Simulation summary

fergusonite LaNbO4 (space group C2/c) | DFT (PBEsol) | frequency of the lowest Γ-point optical mode (negative values denote imaginary frequencies) 111.3 cm-1 | one-third of the trace of the high-frequency dielectric tensor 4.931 | zero-frequency electronic refractive index (directional average) 2.221; vs observed: refractive index 2.187 (fergusonite, single crystal, greatest principal value)